Calculated properties

LaInSb (space group I41md) by PBE => unit cell volume 379.1 Å³, number of atoms in the cell 12
Sc2CrFe3 (space group P63/mmc) by r2SCAN => cell volume V (12 atoms) 180.7 Å³
ruthenium monosilicide (space group Fm-3m) by PBEsol => unit cell volume 113.6 Å³, number of formula units Z 4
Sr2Ca4GeO8 (space group I4/mmm) by PBEsol => unit cell volume (Z = 2) 441.1 Å³
orthorhombic platinum silicide by r2SCAN => unit-cell volume 120.6 Å³, number of atoms in the cell 8
MgZnSe2 (space group I-42d) by PBEsol0 => unit-cell volume (16 atoms) 382.9 Å³, volume per atom 23.93 Å³
InGaO2 (space group R-3m) by LDA => conventional cell volume (hexagonal axes, 12 atoms) 149.7 Å³
TaW4S8Se2 (space group Cm) by rVV10 => cell volume V (30 atoms) 581.6 Å³